First-principles data

With N12, we obtain for rhombohedral Ge3 Pb1 Te4 (space group R-3m) a cell volume V (hexagonal axes, 24 atoms) of 663.7 Å³.
With DFT (PBE), we obtain for hexagonal Sm1 Tc2 (space group P63/mmc) a cell volume V (12 atoms) of 228.2 Å³ and a volume per atom of 19.02 Å³.
With DFT (r2SCAN), we obtain for L-SbOF (space group Pnma) a unit-cell volume (12 atoms) of 212.3 Å³.
Calculations on cubic F6 Na3 Y1 (space group Fm-3m) with SevenNet-0 (machine-learned potential) yield a volume of the unit cell of 671.9 Å³ and a number of atoms in the cell of 40.